DFT results

* Hf2N2S (Immm), at 300 K: r²SCAN heat-carrier mean free path (median) 80 nm, v_median of heat-carrying phonons 2.9 km/s, median relaxation time τ of the heat carriers 26 ps